compound & space group & functional & result \\
\hline
HfWGeSi3 & P4mm & r2SCAN+SOC & cell volume V (6 atoms) 90.06 Å³ \\
Ag2CdSiTe4 & I-42m & PBEsol+D3(BJ) & cell volume V (16 atoms) 470.8 Å³ \\
FeCo6Ga & P-6m2 & DFT (r2SCAN) & cell volume V (Z = 1) 89.60 Å³ \\
LiWOsGa & F-43m & DFT (r2SCAN) & cell volume V 220.3 Å³; number of formula units Z 4 \\
La2Rh & R-3m & DFT (r2SCAN) & cell volume V (hexagonal axes, 9 atoms) 289.7 Å³ \\
LuAgOTe & P4/nmm & DFT (r2SCAN) & cell volume V (Z = 2) 158.6 Å³ \\
GaAl3S4 & I-42m & DFT (PBEsol) & cell volume V 314.5 Å³; number of formula units Z 2; volume per atom 19.65 Å³ \\
Pb3S2Te & C2/c & DFT (PBEsol) & cell volume V (Z = 4) 677.1 Å³; volume per atom 28.21 Å³ \\